Simulation summary

HSEsol run on Mg₂Nb₂O₇ (space group C2/m), (110) surface, 5.2 Å film finished: computed band gap = 5.30 eV
hybrid DFT (HSE06) run on ordered CsCl₀.₇₅Br₀.₂₅ (space group I4/mmm) finished: computed band gap = 5.72 eV
hybrid DFT (HSE06) run on Se (elemental selenium) (space group C2/c) finished: computed band gap = 0.99 eV; vs measured: Se (gray, helical chains, P3121): band gap = 1.84 eV
DFT (PBEsol) run on CsSbO₂ (space group C2/c) finished: computed band gap = 2.36 eV
hybrid DFT (HSE06) run on Ga₃Al₃P₂Sb₄ (space group P3m1) finished: computed band gap = 0.00 eV
PBEsol+DMFT run on V₄Pt (space group R-3m) finished: computed band gap = 0.00 eV
HSE12s run on TaRu, (010)-oriented film, about 10 Å thick, with Ni for the outermost Ru finished: computed band gap = 0.00 eV
hybrid DFT (HSE06) run on BiFe2Si2O9 (space group P1) finished: computed band gap = 2.13 eV